Calculations on triclinic NpHg2O4 in P-1 with HSE06 yield a calculated VBM–CBM gap of 2.1 eV.

With r2SCAN, we obtain for Sc3Ni8Zn in R3m a plasma energy ħω_p of 3.16 eV, a Fermi-surface rms average of vF of 2.83 ×10⁵ m/s, a resistivity–mean free path product (ρλ) of 14.4 ×10⁻¹⁶ Ω m², a minimum plasma frequency of 3.16 eV, a maximum Drude plasma frequency of 3.17 eV and a product of resistivity and electron mean free path along the most favourable axis of 14.2 ×10⁻¹⁶ Ω m².

With rVV10, we obtain for orthorhombic Sc2O2ClBr in Pmm2 a softest optical mode frequency at q = 0 (negative if unstable) of 55.60 cm^-1.

Calculations on trigonal Sn4S4SeTe3 in P3m1 (+2% biaxial strain in the (0001) plane, other dimensions held) with HSE06+D3(BJ) yield a N(E) within ~0.4 eV of EF of 0.130 states/eV per atom.